DFT results

Compound	Symmetry	Method	Result
NiSi	C2/m	r²SCAN	46 component of the elastic stiffness tensor in Voigt notation 14.5 GPa
Y₂ZnGa₂	C2/m, monoclinic	r²SCAN	44 component of the elastic stiffness tensor in Voigt notation 70.5 GPa; 55 component of the elastic stiffness tensor in Voigt notation 51.5 GPa; 66 component of the elastic stiffness tensor in Voigt notation 60.2 GPa; 15 component of the elastic stiffness tensor in Voigt notation 1.8 GPa; 25 component of the elastic stiffness tensor in Voigt notation 5.1 GPa; 35 component of the elastic stiffness tensor in Voigt notation 2.4 GPa